Computed values

At the r2SCAN+rVV10 shifted to the HSE06 gap level, C18H20N2Se2 [P-1] shows a direct-transition absorption onset at α = 1 × 10⁴ cm⁻¹ of 3.08 eV, a computed offset of the absorption onset above the band gap of 0.02 eV, a direct-transition absorption onset at α = 10 × 10⁴ cm⁻¹ of 3.52 eV, a direct contribution to the absorption coefficient at 589 nm of 0.00 per μm and an ideal solar cell efficiency for a 0.5 μm thick absorber with direct absorption only of 3.6 %.
According to r2SCAN shifted to the HSE06 gap, Li2BeGeO4 [I-4] has a direct-transition absorption onset at α = 1 × 10⁴ cm⁻¹ of 6.56 eV, a computed offset of the absorption onset above the band gap of 0.03 eV, a direct-transition absorption onset at α = 10 × 10⁴ cm⁻¹ of 6.95 eV, a direct contribution to the absorption coefficient at 589 nm of 0.00 per μm and an ideal solar cell efficiency for a 0.5 μm thick absorber with direct absorption only of 0.0 %.
At the r2SCAN shifted to the HSE06 gap level, RaSrTa2O7 [Immm] shows a direct-transition absorption onset at α = 1 × 10⁴ cm⁻¹ of 4.78 eV, a computed offset of the absorption onset above the band gap of 1.05 eV, a direct-transition absorption onset at α = 10 × 10⁴ cm⁻¹ of 5.01 eV, a direct contribution to the absorption coefficient at 589 nm of 0.00 per μm and an ideal solar cell efficiency for a 0.5 μm thick absorber with direct absorption only of 0.0 %.
According to r2SCAN shifted to the HSE06 gap, NiCm6Si2S14 [P3] has a direct-transition absorption onset at α = 1 × 10⁴ cm⁻¹ of 3.00 eV, a computed offset of the absorption onset above the band gap of 0.09 eV, a direct-transition absorption onset at α = 10 × 10⁴ cm⁻¹ of 3.74 eV, a direct contribution to the absorption coefficient at 589 nm of 0.00 per μm and an ideal solar cell efficiency for a 0.5 μm thick absorber with direct absorption only of 4.3 %.
According to r2SCAN shifted to the HSE06 gap, Li4ZnTeO6 [C2] has a direct-transition absorption onset at α = 1 × 10⁴ cm⁻¹ of 5.69 eV, a computed offset of the absorption onset above the band gap of 0.91 eV, a direct-transition absorption onset at α = 10 × 10⁴ cm⁻¹ of 6.01 eV, a direct contribution to the absorption coefficient at 589 nm of 0.00 per μm and an ideal solar cell efficiency for a 0.5 μm thick absorber with direct absorption only of 0.0 %.
According to r2SCAN shifted to the HSE06 gap, CsTaMoO6 [Imma] has a direct-transition absorption onset at α = 1 × 10⁴ cm⁻¹ of 3.62 eV, a computed offset of the absorption onset above the band gap of 0.16 eV, a direct-transition absorption onset at α = 10 × 10⁴ cm⁻¹ of 3.90 eV, a direct contribution to the absorption coefficient at 589 nm of 0.00 per μm and an ideal solar cell efficiency for a 0.5 μm thick absorber with direct absorption only of 0.8 %.
At the r2SCAN shifted to the HSE06 gap level, SrBe2H6 [C2/m] shows a direct-transition absorption onset at α = 1 × 10⁴ cm⁻¹ of 4.88 eV, a computed offset of the absorption onset above the band gap of 0.70 eV, a direct-transition absorption onset at α = 10 × 10⁴ cm⁻¹ of 5.67 eV, a direct contribution to the absorption coefficient at 589 nm of 0.00 per μm and an ideal solar cell efficiency for a 0.5 μm thick absorber with direct absorption only of 0.0 %.
According to r2SCAN shifted to the HSE06 gap, Na2LiBN2 [C2/m] has a direct-transition absorption onset at α = 1 × 10⁴ cm⁻¹ of 4.27 eV, a computed offset of the absorption onset above the band gap of 1.17 eV, a direct-transition absorption onset at α = 10 × 10⁴ cm⁻¹ of 5.40 eV, a direct contribution to the absorption coefficient at 589 nm of 0.00 per μm and an ideal solar cell efficiency for a 0.5 μm thick absorber with direct absorption only of 0.2 %.
At the r2SCAN+U shifted to the HSE06 gap level, Bi2FeInO6 [R3] shows a direct-transition absorption onset at α = 1 × 10⁴ cm⁻¹ of 3.51 eV, a computed offset of the absorption onset above the band gap of 0.04 eV, a direct-transition absorption onset at α = 10 × 10⁴ cm⁻¹ of 3.63 eV, a direct contribution to the absorption coefficient at 589 nm of 0.00 per μm and an ideal solar cell efficiency for a 0.5 μm thick absorber with direct absorption only of 1.2 %.
At the r2SCAN+rVV10 shifted to the HSE06 gap level, C8H16N2O4 [P21] shows a direct-transition absorption onset at α = 1 × 10⁴ cm⁻¹ of 6.35 eV, a computed offset of the absorption onset above the band gap of 0.15 eV, a direct-transition absorption onset at α = 10 × 10⁴ cm⁻¹ of 6.48 eV, a direct contribution to the absorption coefficient at 589 nm of 0.00 per μm and an ideal solar cell efficiency for a 0.5 μm thick absorber with direct absorption only of 0.0 %.
According to r2SCAN+rVV10 shifted to the HSE06 gap, KNa2PuCl6 [R3] has a direct-transition absorption onset at α = 1 × 10⁴ cm⁻¹ of 6.23 eV, a computed offset of the absorption onset above the band gap of 2.46 eV, a direct-transition absorption onset at α = 10 × 10⁴ cm⁻¹ of 6.31 eV, a direct contribution to the absorption coefficient at 589 nm of 0.00 per μm and an ideal solar cell efficiency for a 0.5 μm thick absorber with direct absorption only of 0.0 %.
According to r2SCAN shifted to the HSE06 gap, Zn3O(SO4)2 [P21/m] has a direct-transition absorption onset at α = 1 × 10⁴ cm⁻¹ of 6.73 eV, a computed offset of the absorption onset above the band gap of 1.10 eV, a direct-transition absorption onset at α = 10 × 10⁴ cm⁻¹ of 7.64 eV, a direct contribution to the absorption coefficient at 589 nm of 0.00 per μm and an ideal solar cell efficiency for a 0.5 μm thick absorber with direct absorption only of 0.0 %.
At the r2SCAN shifted to the HSE06 gap level, Cs3Bi(PO4)2 [P-3m1] shows a direct-transition absorption onset at α = 1 × 10⁴ cm⁻¹ of 5.91 eV, a computed offset of the absorption onset above the band gap of 0.80 eV, a direct-transition absorption onset at α = 10 × 10⁴ cm⁻¹ of 6.13 eV, a direct contribution to the absorption coefficient at 589 nm of 0.00 per μm and an ideal solar cell efficiency for a 0.5 μm thick absorber with direct absorption only of 0.0 %.
At the r2SCAN+U shifted to the HSE06 gap level, Cu2Mn(AsO4)2 [P-1] shows a direct-transition absorption onset at α = 1 × 10⁴ cm⁻¹ of 2.76 eV, a computed offset of the absorption onset above the band gap of 0.00 eV, a direct-transition absorption onset at α = 10 × 10⁴ cm⁻¹ of 2.80 eV, a direct contribution to the absorption coefficient at 589 nm of 0.00 per μm and an ideal solar cell efficiency for a 0.5 μm thick absorber with direct absorption only of 7.5 %.
At the r2SCAN+U shifted to the HSE06 gap level, PbFeF5 [C2/c] shows a direct-transition absorption onset at α = 1 × 10⁴ cm⁻¹ of 3.95 eV, a computed offset of the absorption onset above the band gap of 0.03 eV, a direct-transition absorption onset at α = 10 × 10⁴ cm⁻¹ of 5.32 eV, a direct contribution to the absorption coefficient at 589 nm of 0.00 per μm and an ideal solar cell efficiency for a 0.5 μm thick absorber with direct absorption only of 0.0 %.
According to r2SCAN+rVV10 shifted to the HSE06 gap, C24H22N8O8Zn [P-1] has a direct-transition absorption onset at α = 1 × 10⁴ cm⁻¹ of 3.31 eV, a computed offset of the absorption onset above the band gap of 0.16 eV, a direct-transition absorption onset at α = 10 × 10⁴ cm⁻¹ of 3.43 eV, a direct contribution to the absorption coefficient at 589 nm of 0.00 per μm and an ideal solar cell efficiency for a 0.5 μm thick absorber with direct absorption only of 2.4 %.